Computed values

AuMoZr$_2$ [Fm$\bar{3}$m]
functional: PBEsol+DMFT
largest lasting magnetic moment of any d shell in the paramagnetic regime: 0.086 Bohr magnetons
highest instantaneous on-site magnetic moment of the d electrons: 1.692 Bohr magnetons
quasiparticle mass renormalization: 1.030